Computed values

| crystal | space group | functional | hole mass in the lightest direction [mₑ] | hole mass in the heaviest direction [mₑ] | holes' distance to the next band at their edge [eV] | electrons' least distance to the next band, among the states near their edge [eV] | holes' least distance to the next band, among the states near their edge [eV] | distance from the electrons' edge to the other spin's [eV] |
|---|---|---|---|---|---|---|---|---|
| Al3PS3 | Pmm2 | a calculation of effective masses (r2SCAN on HSE06's structure, without spin-orbit coupling) | 0.49 | 24.14 | 0.82 | 0.91 | 0.79 | 0.00 |